Computed values

We ran r²SCAN on BiNdNa₂S₄ (P2/m, monoclinic) and found that its formation energy is -1.48 eV/atom.
We ran GGA-PBEsol on Li₂SiO₃ (lithium metasilicate) (Cmc2₁, orthorhombic) and found that its formation energy is -2.62 eV/atom. In the lab, it shows a formation enthalpy of -1648.5 kJ/mol (298 K).
When NbKSI₄ (C2, monoclinic) is calculated with HSE, the formation energy is -0.92 eV/atom.
We ran MACE-MPA-0 (machine-learned potential) on PdHf₂ (I4/mcm, tetragonal) and found that its formation energy is -0.45 eV/atom.